Simulation summary

BiNbO3 (No. 4) by r2SCAN+rVV10 -> magnetization M 0.00 Bohr magnetons per atom
Sr5As2OSe (No. 36) by r2SCAN+rVV10 -> mean on-site interatomic force constant (IFC) for Sr 84 N/m, mean on-site interatomic force constant (IFC) for As 68 N/m, mean on-site interatomic force constant (IFC) for O 109 N/m, mean on-site interatomic force constant (IFC) for Se 83 N/m
Sn2BiTeSe3 (No. 5) by HSE -> calculated bandgap 0.00 eV
TlZnInCl4 (No. 11) by r2SCAN+rVV10 -> bulk modulus divided by modulus of rigidity 3.32, speed of longitudinal sound waves 2.36 km s⁻¹, transverse wave speed c_T 1.10 km s⁻¹, v_m 1.23 km s⁻¹, characteristic Debye temperature Θ 121 K, glass limit of κ_lat 0.28 W m-1 K-1
LaY2NC2 (No. 164), +2% biaxial strain in the (0001) plane, other dimensions held by GGA-PBEsol (remark: without LO-TO splitting) -> highest phonon wavenumber at q = 0 (without LO–TO splitting) 438 1/cm
InSiSe3 (R-3), wavelength: 470, thickness: 400, diameter: 20, bias: 0.8, gap: HSE06, bands: semilocal, shift: 0.32 by a photodiode's simulation (drift-diffusion from r2SCAN+rVV10 and HSE06, with an input set by hand) (remark: with an input set by hand) -> photodiode cut-off frequency 17.84 GHz, QE at 470 nm 56 %, efficiency-bandwidth product 9.92 GHz, saturation current density J_sat 4779.3 A/cm²
In3GaBN5 (R3m) by PET-OMat-S (machine-learned potential) -> atomic volume 13.2 Å^3/atom
HgAs2 (No. 33) by r²SCAN -> electron effective mass 0.16 m₀
Cs3Fe2Br9 (P63/mmc), at 300 K by r2SCAN+U+rVV10 -> size of cubic forces relative to harmonic forces in per cent for classical thermal motion 24, Γ_4ph as a percentage of Γ_total for heat-carrying phonons 14, coherences' conductivity κ_C as a percentage of total lattice thermal conductivity 24
Pd3Pt2Sb2 (No. 12) by r²SCAN -> ρλ figure of merit along the worst transport axis 20.5 ×10⁻¹⁶ Ω m²
Cr2CuAgSbS6 (No. 5) by HLE17 -> magnetization M 0.45 Bohr magnetons per atom
TiAgZn2 (No. 225), on the lattice of ZrAgZn2 by PBEsol+SOC -> min. optical phonon freq. at Γ (imag. as negative) 118.7 1/cm
Sc8Fe2Ag (No. 44) by r²SCAN -> modulus of rigidity (G) 28.0 GPa, modulus of elasticity in tension 73.6 GPa, negative ratio of transverse to axial strain 0.31, density ρ 4.19 g/cm³, bulk modulus B 65.7 GPa, A_U 0.57
Hf6NiPd5Ga6 (P-6), close pair by GGA-PBEsol -> D(E) averaged from about 0.4 eV below to about 0.4 eV above E_F 0.432 states/eV per atom, binding energy E_b of the defect pair (negative for attraction) -0.066 eV
RhPd4Zn5 (P4/mmm), +2% uniaxial strain along [001] by r²SCAN -> cell parameter a 3.031 angstrom, cell parameter along the c axis 15.14 angstrom, density ρ 10.21 g/cm³, average nearest-neighbor distance 2.610 angstrom, shortest Rh nearest-neighbour distance 2.585 angstrom, maximum first-shell bond length around rhodium 2.585 angstrom
ScAl (No. 123) by r²SCAN -> Néel temperature T_N 130 K, MFA critical temperature T_c 185 K, θ_CW 105 K, magnon bandwidth 513 meV
Cs2CrP3O10 (P21/c) by r2SCAN+U shifted to the HSE06 gap -> n (E ∥ b, λ = 589 nm) 1.60, principal refractive index at 589 nm (38° from a) 1.60, refractive index n for 589 nm light polarised at 32° to the c axis 1.62
La2MgAu3Zn4 (No. 115) by r²SCAN -> CIELAB lightness L* 82, CIELAB red-green coordinate a* -2, CIE b* 10, C* value in CIELAB color space 10
Ag8MnGa7O16 (No. 12) by HSE -> density ρ 7.13 g/cm³, energy relative to competing phases 8 meV/atom
Ba2PtZrO6 (No. 225), F replacing O (FO) by r2SCAN with HSE06 band edges -> (+/0) charge transition level above the VBM 2.13 eV, (+/0) charge transition level below the CBM 1.18 eV, (0/-) charge transition level above the VBM 3.07 eV, (0/-) charge transition level below the CBM 0.24 eV
Sc3C2F (No. 71) by r²SCAN -> ρλ figure of merit along the worst transport axis 610 ×10⁻¹⁶ Ω m²
Ba2Ga3Si (No. 69) by r²SCAN -> shortest Ga–Si bond length 2.48 angstrom, shortest Ba–Ga bond length 3.54 angstrom
ThS3 (No. 11) by r2SCAN+rVV10 -> calculated direct gap E_g^dir 2.31 eV, calculated SOC-corrected band gap 2.21 eV
La6PtTe2 (No. 189) by r2SCAN+rVV10 -> atomic volume 30.8 Å^3/atom
Lu2Au (Pnma) by r²SCAN -> C11 106 GPa, C12 53.1 GPa, C13 62.4 GPa, C22 130 GPa, C23 60.3 GPa, C33 140 GPa
C10H22MnN4O16P4 (P-1) by r2SCAN+U+rVV10 -> effective valence band density of states (300 K) 7.6e+20 per cm³, VB1–VB2 splitting in the spin channel of the VBM 0.38 eV, energy offset to the valence-band maximum of the other spin channel 1.14 eV
Y3SnSe2 (No. 71) by r2SCAN+rVV10 -> D(E_F) 0.29 per eV per atom
Pb2SnCdTe4 (No. 160), R3m order with 30% unlike pairs by GGA-PBEsol -> enthalpy of formation -0.32 eV/atom
Ga2AlBAs4 (P-42m) by GGA-PBEsol -> enthalpy of formation -0.16 eV/atom
Ra3CaU2O9 (No. 164) by HSE -> calculated bandgap 3.88 eV
BiSiTe3 (No. 162), negative charge carriers (e⁻) by r2SCAN+SOC (remark: The undoped crystal's own electrons and holes change the coefficient by 10 μV/K or more up to 10¹⁸ per cm³ at 600 K and up to 10¹⁹ at 900 K, and the second set's often at heavier doping and lower temperature too. Those values hang on the gap, and on giving electrons and holes the same relaxation time. r2SCAN usually makes a gap too narrow. HSE06 gives these bands a gap of 0.34 eV) -> highest power factor normalised by the relaxation time at 300 K with a Seebeck coefficient of magnitude no less than 100 microvolts per K 1.8 ×10¹⁰ W/(m K² s), highest power factor normalised by the relaxation time at 600 K with a Seebeck coefficient of magnitude no less than 100 microvolts per K 8.4 ×10¹⁰ W/(m K² s)
cubic lead selenide (100) deposited on cubic strontium titanate (100) by r2SCAN+rVV10 with HSE06 band edges -> VBO (PbSe relative to SrTiO3) 2.64 eV, CBO (PbSe relative to SrTiO3) -0.384 eV